Calculated properties

Ir3Si (I4/mcm), -2% biaxial strain in the (110) plane / r2SCAN / perpendicular strain ε$_{⊥}$ along the (110) normal 1.810 %